First-principles data

[DFT-LDA] α-Mg₂C₃, (001) surface, 9.3 Å film: theoretical band-gap energy = 0.97 eV
[HSE06 hybrid DFT] tetragonal ordered Ba₀.₂₅Sr₀.₇₅TiO₃ [I4mm]: HSE06 BTE lattice thermal conductivity κ_L in the best-conducting direction at 300 K = 4.68 W/(m K)
[r2SCAN meta-GGA] tetragonal AlPt₆Ge [P4/mmm]: imaginary dielectric function ε_2 (interband only) at 3 eV = 21, imaginary dielectric function ε_2 (interband only) at 5 eV = 6.7
[r²SCAN+rVV10 with HSE06 band edges] tetragonal ZnSnAs₂(110)/tetragonal AlInAs₂(112) [zincblende (110)] junction, coincidence cell 2 (remark: not checked against measurements): VBO (ZnSnAs₂ − AlInAs₂) = 0.29 eV, CBO (ZnSnAs₂ − AlInAs₂) = -0.47 eV
[r²SCAN0] monoclinic Ge₂ZnO₃ [P2₁/m], on the lattice of Sn2ZnO3: theoretical band-gap energy = 3.30 eV
[r²SCAN+rVV10] triclinic C₁₈H₂₀CuN₆O₁₀ [P1̄]: saturation magnetisation μ_0M_s = 0.022 T
[r2SCAN meta-GGA] tetragonal Mo₂TaB₂ [P4/mbm], (201) surface, top layer B, then Mo: WF = 4.53 eV
[r²SCAN+DMFT at 600 K with no U on the anions] YTiRuO6 [Pna21], double counting: following, bands: r2scan, kelvin: 600, wavelength: 633 (remark: as a metal, which may be false): E_g (paramagnetic, DMFT optics) = 0.0 eV, DMFT reflectance at 633 nm = 25 %, DMFT-calculated linear absorption coefficient for 633 nm light = 6.5 per μm, ∫σ_DMFT(ω)dω/∫σ_band(ω)dω for ħω below 0.5 eV = 18 %, solar absorptivity of the planar metal surface from dynamical mean-field theory = 76 %, T_vis of a 10 nm metal film from DMFT = 60 %
[r2SCAN meta-GGA] orthorhombic Pb₃Pt₃EuLa₂ [Amm2]: size of the spin moment per europium atom with spin-orbit interaction included = 6.75 Bohr magnetons
[HSE06 hybrid DFT] orthorhombic CoMnGe [Pnma], (001) surface, 7.0 Å film (remark: doubtful: it includes the strain energy of another functional's geometry): surface energy per unit area = 1.37 J/m²
[r²SCAN+U] triclinic Rb₂Ni(H₂P₂O₇)₂·2H₂O [P1̄]: energy above the convex hull = 0.0 meV per atom, ρ = 2.81 g/cm^3
[r2SCAN meta-GGA] orthorhombic MgCa₄S₅ [Immm], (011) surface, top layer a half layer of Mg, then S, from the bulk band edges: valence band maximum below the vacuum level = 5.42 eV